Computed values

| compound | symmetry | functional | phonon contribution to the Helmholtz free energy (T = 50 K) [meV per atom] | phonon contribution to the Helmholtz free energy (T = 100 K) [meV per atom] | phonon contribution to the Helmholtz free energy (T = 200 K) [meV per atom] | phonon contribution to the Helmholtz free energy (T = 298 K) [meV per atom] | phonon contribution to the Helmholtz free energy (T = 600 K) [meV per atom] | phonon contribution to the Helmholtz free energy (T = 1000 K) [meV per atom] |
|---|---|---|---|---|---|---|---|---|
| Ba2(O2)F2 | C2/m | r2SCAN | 39 | 35 | 17 | -11 | -138 | -365 |
| Cu2MnSnSe2S2 | C2 | r2SCAN | 30 | 25 | 4 | -28 | -168 | -414 |